Task: estimate the r²SCAN result for MnAgZn2 in P4/mmm, No. 123 (remark: metallic, and in good metals electrons carry most of the heat).
Answer: ratio of bulk to shear moduli (K/G) 2.62, vl 4.32 km/s, transverse acoustic velocity 2.17 km/s, vm 2.44 km/s, Debye temperature 294 K and κph,min 0.79 W m-1 K-1

Q: What does r²SCAN give for SrCa3Mg4 in P4/mmm (remark: metallic, and in good metals electrons carry most of the heat)?
A: The ratio of bulk to shear moduli (K/G) is 1.67, the vl is 4.80 km/s, the transverse acoustic velocity is 2.76 km/s, the vm is 3.07 km/s, the Debye temperature is 286 K and the κph,min is 0.56 W m-1 K-1.

Task: estimate the r²SCAN result for Ca4AlSn3 in Pmm2 (remark: metallic, and in good metals electrons carry most of the heat).
Answer: ratio of bulk to shear moduli (K/G) 1.48, vl 4.57 km/s, transverse acoustic velocity 2.73 km/s, vm 3.02 km/s, Debye temperature 289 K and κph,min 0.58 W m-1 K-1

Q: What does r²SCAN give for Cs4Cu3F10 in C2, No. 5?
A: The ratio of bulk to shear moduli (K/G) is 2.30, the vl is 3.21 km/s, the transverse acoustic velocity is 1.69 km/s, the vm is 1.89 km/s, the Debye temperature is 213 K and the κph,min is 0.53 W m-1 K-1.